| Formula | Symmetry | Case | Method | Remark | Result |
|---|---|---|---|---|---|
| AgBiF<sub>4</sub> | I4<sub>1</sub>/amd, No. 141 | (110) surface, top layer 2 F, then AgBi, from the bulk band edges | DFT-HSE06 | - | surface EA 2.09 eV |
| Cd<sub>5</sub>S<sub>3</sub>Se<sub>2</sub> | Cm, No. 8 | (010) surface, t<sub>film</sub> = 8.4 Å | optB88-vdW | - | surface EA 4.28 eV |
| Ir<sub>2</sub>S<sub>3</sub> | Pbcn, No. 60 | (100) surface, top layer S, then Ir, from the bulk band edges | DFT-r2SCAN | - | surface EA 4.22 eV |
| Na<sub>4</sub>UO<sub>5</sub> | I4/m, No. 87 | (110) surface, top layer Na, then O, from the bulk band edges | DFT-HSE06 | - | surface EA 1.25 eV |
| La<sub>2</sub>Mo<sub>3</sub>O<sub>12</sub> | C2/c, No. 15 | (110) surface, top layer O, then half a plane of O, MoO, half a plane of O and O, from the bulk band edges | DFT-HSE06 | - | surface EA 4.12 eV |
| SrCaTi<sub>2</sub>O<sub>6</sub> | Pmc2<sub>1</sub>, No. 26 | (210) surface, top layer O, then O, O and SrCaTi<sub>2</sub>, from the bulk band edges | DFT-r2SCAN | - | surface EA 4.08 eV |
| TaRuSb | F-43m | (111) surface, ending in Ta over Ru, from the bulk band edges | DFT-HSE06 | - | surface EA 3.06 eV |
| BaO<sub>3</sub> | Aea2, No. 41 | (100) surface, top layer O, then BaO, from the bulk band edges | DFT-HSE06 | - | surface EA 0.30 eV |
| spinel ZnIn2O4 | Fd-3m | (110) surface, ending in half a plane of InO2 over ZnInO2, from the bulk band edges | DFT-r2SCAN | - | surface EA 5.09 eV |
| LaSeCl | Pnma, No. 62 | (001) surface, top layer Cl, then La, from the bulk band edges | r2SCAN+rVV10 | - | surface EA 3.79 eV |
| CdGeO<sub>3</sub> ilmenite | - | (01-12) surface, top layer O, then CdO, from the bulk band edges | DFT-HSE06 | - | surface EA 4.34 eV |
| Mo<sub>2</sub>Se<sub>3</sub>Te | - | neutral Se on the Te site (SeTe) in a sheet, 36-atom simulation cell | DFT-PBEsol | doubtful | EA 4.01 eV |
| Pb<sub>3</sub>Sn<sub>2</sub>Se<sub>2</sub>Te<sub>3</sub> | C2/m, No. 12 | (100) surface, t<sub>film</sub> = 6.4 Å | DFT-r2SCAN | - | surface EA 4.21 eV |
| MgVO<sub>2</sub> | R-3m, No. 166 | (10-14) surface, top layer MgVO<sub>2</sub>, then MgVO<sub>2</sub>, from the bulk band edges | DFT-HSE06 | - | surface EA -0.50 eV |
| KVO2(SO4)·3H2O | P21 | (001) surface, ending in OH over O, from the bulk band edges | DFT-r2SCAN | - | surface EA 4.37 eV |
| Cu2MgSiTe4 | I-42m | (101) surface, ending in half a plane of Mg over Te, from the bulk band edges | DFT-HSE06 | - | surface EA 3.92 eV |